Computed values

* ordered HgS0.2Se0.8 [I-4]: PET-OMat-S (machine-learned potential) volume of the conventional unit cell (20 atoms) 600.5 Å³
* BiTiNbO6 [P1]: r2SCAN+rVV10 volume of the conventional unit cell (18 atoms) 239.0 Å³
* trigonal LaF3: r2SCAN+rVV10 volume of the conventional unit cell 324.2 Å³, number of formula units Z 6
* Sc5C [R-3m]: r2SCAN meta-GGA volume of the conventional unit cell (hexagonal axes) 390.4 Å³, number of atoms in the cell 18
* Mo3Cd [Pm-3n]: r2SCAN meta-GGA volume of the conventional unit cell 130.0 Å³, number of formula units Z 2
* ScInAl2O6 [P-3m1]: MACE-MPA-0 (machine-learned potential) volume of the conventional unit cell 109.4 Å³, number of atoms in the cell 10
* InAlSTe [C2]: DFT (PBE) volume of the conventional unit cell (16 atoms) 479.6 Å³, volume per atom 29.97 Å³
* GeSi10C [P3m1]: GFN1-xTB (tight binding) volume of the conventional unit cell (12 atoms) 243.7 Å³, volume per atom 20.30 Å³